compound  space group  system  theory  remark  result
Ag3Zn2Ga2  C2/m  -  r2SCAN  -  Re εr at 633 nm wavelength -23; imaginary part of the dielectric function at 633 nm 20
CaPtSi3  I4mm, #107  -  r2SCAN  -  modulus of elasticity in shear 48.8 GPa; E 128 GPa; Poisson coefficient 0.31; volumetric mass density 6.04 g/cc; bulk modulus −V(∂P/∂V) 111 GPa; universal elastic anisotropy index 0.18
Sr4Li3AgTe4F4  I-42m, #121  -3% uniaxial strain along [110]  r2SCAN  doubtful  directional harmonic mean hole mass ⟨1/mh*⟩⁻¹ 0.568 m_e
PbSnSSe  R3m, #160  (11-20) facet, 6.3 Å film  MS1  doubtful: the cells may differ in a second way, such as a distortion that only some of them made, so their differences needn't come from the stated change  conduction band minimum below the vacuum level 3.81 eV
MoSTe  P3m1  on the lattice of TiSTe  r2SCAN+rVV10  -  average distance from each atom to its closest neighbor 2.553 Å; average Mo-site bond length (3 nearest neighbors) 2.436 Å
Sr3Cu4As4  P-3m1  -  r2SCAN  -  magnetic moment per atom 0.00 Bohr magnetons per atom
V3Hf2Ta3C8  P2/m, #10  -  PBEsol  -  ΔEf -0.67 eV atom⁻¹
benitoite-type BaTiSi3O9  -  -  MS2  -  isotropic shear modulus 60.7 GPa; polycrystalline elastic modulus E 155 GPa; orientation-averaged Poisson's ratio 0.280; c11 192 GPa; c12 66.9 GPa; c13 82.1 GPa